Computed values

According to DFT (r2SCAN), GaAl₂P₃O₁₂ in C2, no. 5 has an unsigned quadrupole coupling constant (QCC) of Al of 4.03 MHz and a highest zero-field quadrupole resonance frequency of the Al nuclei of 1.17 MHz.
At the DFT (r2SCAN) level, Sr2NiPt3Si4 in P-4m2 shows an unsigned quadrupole coupling constant (QCC) of Ni of 1.61 MHz and a highest zero-field quadrupole resonance frequency of the Ni nuclei of 0.803 MHz.
According to DFT (r2SCAN), AgPdCaBa in R3m, no. 160 has an unsigned quadrupole coupling constant (QCC) of Ca of 4.65 MHz, a highest zero-field quadrupole resonance frequency of the Ca nuclei of 0.997 MHz, an electric field gradient Vzz at Pd of 0.88 ×10²¹ V/m², a (Vxx − Vyy)/Vzz at the Pd site of 0.00, an unsigned quadrupole coupling constant (QCC) of Pd of 14.0 MHz and a highest zero-field quadrupole resonance frequency of the Pd nuclei of 4.20 MHz.
At the DFT (r2SCAN) level, SrNiCuSi in P-3m1 shows an unsigned quadrupole coupling constant (QCC) of Ni of 17.1 MHz, a highest zero-field quadrupole resonance frequency of the Ni nuclei of 8.54 MHz, an electric field gradient Vzz at Cu of 6.82 ×10²¹ V/m², a (Vxx − Vyy)/Vzz at the Cu site of 0.00, an unsigned quadrupole coupling constant (QCC) of Cu of 36.3 MHz and a highest zero-field quadrupole resonance frequency of the Cu nuclei of 18.1 MHz.
At the r²SCAN+rVV10 level, borcarite Ca₄Mg[B₄O₆(OH)₆](CO₃)₂ shows an unsigned quadrupole coupling constant (QCC) of Mg of 10.4 MHz, a highest zero-field quadrupole resonance frequency of the Mg nuclei of 2.82 MHz, an electric field gradient Vzz at C of 3.24 ×10²¹ V/m² and a (Vxx − Vyy)/Vzz at the C site of 0.10.
According to DFT (r2SCAN), AlGa₂Pd₅ in Pbam, no. 55 has an unsigned quadrupole coupling constant (QCC) of Al of 6.71 MHz and a highest zero-field quadrupole resonance frequency of the Al nuclei of 1.81 MHz.
At the r²SCAN+rVV10 level, C₁₃H₁₁N₃OS in P1̄, no. 2 shows an unsigned quadrupole coupling constant (QCC) of S of 36.9 MHz and a highest zero-field quadrupole resonance frequency of the S nuclei of 19.0 MHz.
At the DFT (r2SCAN) level, NbMgSc₂ in P4/mmm, no. 123 shows an unsigned quadrupole coupling constant (QCC) of Mg of 6.67 MHz, a highest zero-field quadrupole resonance frequency of the Mg nuclei of 2.00 MHz, an electric field gradient Vzz at Nb of 1.76 ×10²¹ V/m², a (Vxx − Vyy)/Vzz at the Nb site of 0.00, an unsigned quadrupole coupling constant (QCC) of Nb of 13.6 MHz and a highest zero-field quadrupole resonance frequency of the Nb nuclei of 2.27 MHz.
According to r²SCAN+rVV10, RuI₂Cl in Amm2, no. 38 has an unsigned quadrupole coupling constant (QCC) of Cl of 40.0 MHz and a highest zero-field quadrupole resonance frequency of the Cl nuclei of 20.0 MHz.
At the r²SCAN+rVV10 level, Ba₂SbTe₅ in I4mm, no. 107 shows an unsigned quadrupole coupling constant (QCC) of Sb of 201 MHz and a highest zero-field quadrupole resonance frequency of the Sb nuclei of 60.3 MHz.
At the DFT (r2SCAN) level, Ta₃Bi₂S₆ in P6₃/mcm, no. 193 shows an unsigned quadrupole coupling constant (QCC) of Ta of 825 MHz and a highest zero-field quadrupole resonance frequency of the Ta nuclei of 175 MHz.
According to DFT (r2SCAN), MnNa₃As₂ in Ibam, no. 72 has an unsigned quadrupole coupling constant (QCC) of As of 38.8 MHz and a highest zero-field quadrupole resonance frequency of the As nuclei of 20.0 MHz.
According to DFT (r2SCAN), TaEu₂CaO₆ in P2₁/c, no. 14 has an unsigned quadrupole coupling constant (QCC) of Ta of 477 MHz and a highest zero-field quadrupole resonance frequency of the Ta nuclei of 92.8 MHz.
According to DFT (r2SCAN), Ni₁₄CoAs in Amm2, no. 38 has an unsigned quadrupole coupling constant (QCC) of As of 7.18 MHz and a highest zero-field quadrupole resonance frequency of the As nuclei of 3.80 MHz.
At the r²SCAN+rVV10 level, BiBaRbBr₆ in P3̄1c, no. 163 shows an unsigned quadrupole coupling constant (QCC) of Ba of 28.4 MHz, a highest zero-field quadrupole resonance frequency of the Ba nuclei of 14.2 MHz, an electric field gradient Vzz at Bi of 0.38 ×10²¹ V/m², a (Vxx − Vyy)/Vzz at the Bi site of 0.00, an unsigned quadrupole coupling constant (QCC) of Bi of 3.87 MHz and a highest zero-field quadrupole resonance frequency of the Bi nuclei of 0.646 MHz.
According to DFT (r2SCAN), GaNbNi₂ in P6₃/mmc, no. 194 has an unsigned quadrupole coupling constant (QCC) of Nb of 64.6 MHz, a highest zero-field quadrupole resonance frequency of the Nb nuclei of 10.8 MHz, an electric field gradient Vzz at Ga of 11.4 ×10²¹ V/m², a (Vxx − Vyy)/Vzz at the Ga site of 0.00, an unsigned quadrupole coupling constant (QCC) of Ga of 47.0 MHz and a highest zero-field quadrupole resonance frequency of the Ga nuclei of 23.5 MHz.
At the DFT (r2SCAN) level, Rh₅NiCr₂ in I4/mmm, no. 139 shows an unsigned quadrupole coupling constant (QCC) of Ni of 4.90 MHz and a highest zero-field quadrupole resonance frequency of the Ni nuclei of 2.45 MHz.
At the r²SCAN+rVV10 level, LiEuSb in Pnma shows an unsigned quadrupole coupling constant (QCC) of Eu of 79.5 MHz, a highest zero-field quadrupole resonance frequency of the Eu nuclei of 23.0 MHz, an electric field gradient Vzz at Sb of 4.64 ×10²¹ V/m², a (Vxx − Vyy)/Vzz at the Sb site of 0.52, an unsigned quadrupole coupling constant (QCC) of Sb of 60.9 MHz and a highest zero-field quadrupole resonance frequency of the Sb nuclei of 17.4 MHz.
At the DFT (r2SCAN) level, Ga₂Pd₅Ni in Pbam, no. 55 shows an unsigned quadrupole coupling constant (QCC) of Ga of 9.29 MHz and a highest zero-field quadrupole resonance frequency of the Ga nuclei of 4.65 MHz.
According to DFT (r2SCAN), Ga₂PtRuLa in P4/nmm, no. 129 has an unsigned quadrupole coupling constant (QCC) of Ru of 179 MHz and a highest zero-field quadrupole resonance frequency of the Ru nuclei of 53.6 MHz.
At the r²SCAN+rVV10 level, HgNH₂Cl in Pmma, no. 51 shows an unsigned quadrupole coupling constant (QCC) of H of 0.214 MHz, a highest zero-field quadrupole resonance frequency of the H nuclei of 0.163 MHz, an electric field gradient Vzz at Cl of 1.22 ×10²¹ V/m², a (Vxx − Vyy)/Vzz at the Cl site of 0.10, an unsigned quadrupole coupling constant (QCC) of Cl of 2.41 MHz and a highest zero-field quadrupole resonance frequency of the Cl nuclei of 1.21 MHz.
At the DFT (r2SCAN) level, Mo2GeC in P63/mmc shows an unsigned quadrupole coupling constant (QCC) of Ge of 73.4 MHz, a highest zero-field quadrupole resonance frequency of the Ge nuclei of 12.2 MHz, an electric field gradient Vzz at C of 0.34 ×10²¹ V/m² and a (Vxx − Vyy)/Vzz at the C site of 0.00.
According to r²SCAN+rVV10, La₄Sr₂P₃O₂ in I4/mmm, no. 139 has an unsigned quadrupole coupling constant (QCC) of La of 65.3 MHz, a highest zero-field quadrupole resonance frequency of the La nuclei of 13.8 MHz, an electric field gradient Vzz at O of 0.05 ×10²¹ V/m², a (Vxx − Vyy)/Vzz at the O site of 0.00, an unsigned quadrupole coupling constant (QCC) of O of 0.034 MHz and a highest zero-field quadrupole resonance frequency of the O nuclei of 0.010 MHz.
At the DFT (r2SCAN) level, AlCu₄ in I4/m, no. 87 shows an unsigned quadrupole coupling constant (QCC) of Al of 0.968 MHz and a highest zero-field quadrupole resonance frequency of the Al nuclei of 0.290 MHz.